First-principles data

rhombohedral ZrSc3Mo6Cr2 [R3m, No. 160] by AM05 => DOS near EF (about ±0.4 eV) 1.013 states/eV per atom
L12 NbRh3 by DFT (r2SCAN) => ħω_p 5.8 eV, Fermi velocity vF (rms) 0.61 ×10⁶ m/s, spin-summed Fermi-level DOS 0.50 per eV per atom, Eliashberg coupling constant λ 0.26, transport electron-phonon coupling constant 0.25, phonon energy at which the cumulative transport electron-phonon coupling reaches half its total 21 meV
triclinic Na2FeO3 [P-1, No. 2] by r²SCAN+U => energy offset ΔE to the next same-spin valence band 0.25 eV
Ba2Rh5Ga4 [Fmmm] by DFT (r2SCAN) => worst-axis ρ0λ 35.6 ×10⁻¹⁶ Ω m²
chalcopyrite LiInTe2 [I-42d] by r²SCAN and r²SCAN+rVV10 => highest linear electro-optical (Pockels) coefficient 6.14 pm/V, maximum n³r 98.9 pm/V, max. EO figure of merit n³r/εr (εr parallel to the field) 10.8 pm/V
tetragonal copper aluminum disulfide (110) on cubic indium phosphide (110) by r²SCAN+rVV10 => ideal work of separation 0.651 J/m², closest atomic contact across the interface 2.42 Å, interfacial dipole 0.619 eV
SnGaZnOx glass (Sn:Ga:Zn = 58:25:17) by r²SCAN+rVV10 (remark: a learned potential made the glass) => mass density 6.168 g/cm3, E-modulus 122.459 GPa, mean coordination of the cations 5.372, avg. bond length 2.024 Å, formation energy -1.777 eV per atom
triclinic CsSnSe3 [P-1, No. 2], selenium monovacancy, Wyckoff site 2i, x = 0.19, y = 0.62, z = 0.61 by r²SCAN+rVV10 with HSE06 band edges (remark: further charges may be stable; From another starting structure this defect rearranged the whole cell, so a lower form exists, its energies are upper limits, and its levels may be wrong) => ZPL position for hole capture by a center of charge -1 1.58 eV, lattice reorganization energy λ (h⁺ capture, initial q = -1) 0.53 eV, average phonon energy ⟨ħω⟩ for hole trapping at a defect of charge -1 14 meV, Huang–Rhys factor (lower bound) for hole capture in the -1 charge state 37.9, classical NMP hole-capture barrier (initial charge state -1) 0.52 eV, peak emission energy Eem for hole capture at charge -1 (if radiative) 1.05 eV
anatase TiO2 [I41/amd, No. 141], fluorine atom occupying an oxygen lattice site paired with a titanium monovacancy by hybrid DFT (HSE06) (remark: the host may rearrange around F_O–v_Ti(+1); the host may rearrange around F_O–v_Ti(0)) => metastable trap level Et − Ev (+1/0) 2.04 eV, metastable trap depth Ec − Et (+1/0) 1.61 eV
wurtzite-derived ZnTiN2, holes by HSE06 with spin–orbit coupling => maximum S²σ/τ at room temperature 23 ×10¹⁰ W/(m K² s), maximum S²σ/τ at 600 K 49 ×10¹⁰ W/(m K² s), maximum S²σ/τ at 900 K 65 ×10¹⁰ W/(m K² s)
(21-30) NiAs-type NiBi surface, NSP calculation by DFT (r2SCAN) => surface energy per unit area 0.71 J/m²
BaAl2P2 [P21/c], holes by r²SCAN with spin–orbit coupling (remark: The undoped crystal's own electrons and holes change the coefficient by 10 μV/K or more up to 10¹⁸ per cm³ at 900 K, and the second set's often at heavier doping and lower temperature too. Those values hang on the gap, and on giving electrons and holes the same relaxation time. r2SCAN usually makes a gap too narrow. HSE06 gives these bands a gap of 1.56 eV) => Seebeck coefficient at 900 K and a carrier concentration of 1e+18 cm⁻³ 672 μV/K, Seebeck coefficient at 900 K and a carrier concentration of 1e+19 cm⁻³ 497 μV/K, Seebeck coefficient at 900 K and a carrier concentration of 1e+20 cm⁻³ 300 μV/K, Seebeck coefficient at 900 K and a carrier concentration of 1e+21 cm⁻³ 112 μV/K
orthorhombic ordered Hf0.75Zr0.125Ti0.125 [Amm2, No. 38] by DFT (r2SCAN) => mean atomic volume 21.9 A^3/atom
triclinic C10H10N2NaO4ReS2 [P-1, No. 2] by r²SCAN+rVV10 => avg. Bader vol. (S) 27.0 Å3
rhombohedral YbU(BO3)2 [R-3, No. 148] by r²SCAN+U => m(Yb) -0.51 μ_B, m(U) 2.14 μ_B
hexagonal Y3PtAg2In3 [P-62m, No. 189] by DFT (r2SCAN) => plasma frequency 3.53 eV, root mean square (RMS) electron velocity on the Fermi surface 4.60 ×10⁵ m/s, ρ·λ 18.9 ×10⁻¹⁶ Ω m², minimum unscreened plasma frequency 2.47 eV, plasma frequency along the direction where it is highest 5.02 eV, best-axis ρλ 9.29 ×10⁻¹⁶ Ω m²